DFT results

Crystal	Symmetry	Theory	Current spin polarisation (positive for majority spin) [%]	Lowest Drude plasma frequency in any crystal direction [eV]	Largest principal value of the plasma frequency tensor [eV]	Resistivity scaling figure of merit ρ_0 × λ [10⁻¹⁶ Ω m²]	ρ_0λ along the optimal transport axis [10⁻¹⁶ Ω m²]	Resistivity–mean free path product along the least favorable axis [10⁻¹⁶ Ω m²]
Li5ZnTl	R3m, rhombohedral	r²SCAN	0.00	5.92	6.24	11.4	11.3	11.5
LuTaB4	P6/mmm, hexagonal	r²SCAN	0.00	3.73	5.12	18.4	15.4	29.7